Simulation summary

When ordered Mg$_{0.75}$Zn$_{0.25}$S (#121) (on the lattice of Mg3ZnSe4) is calculated with DFT (PBEsol), the minimum optical phonon frequency ω$_{min}$ at the Γ point (imaginary modes negative) is 114.0 cm^-1, the mean high-frequency relative permittivity is 4.594, the isotropically averaged refractive index n(λ → ∞) is 2.143 and the signed birefringence (n$_ε$ − n$_ω$) is 0.002.

When a random solid solution of ZnS$_{1-x}$O$_x$ (x = 0.031) (#216) is calculated with r2SCAN meta-GGA, the formation energy from the elements is -1.0 eV per atom.

When Cu$_4$Ga$_2$MnTi (#123) is calculated with r2SCAN+rVV10, the D(E) averaged from about 0.4 eV below to about 0.4 eV above E$_F$ is 0.332 states/eV per atom, the spin polarization near E$_F$ is 9.84 % and the maximum local spin moment is 3.929 μ_B.

When a cubic LaPb$_3$ (110)/cubic CoGa (110) stack is calculated with r2SCAN+rVV10, the work of separation W$_{sep}$ is 1.86 J/m^2, the shortest interatomic distance across the interface is 2.65 Å and the junction contact potential is -1.68 eV.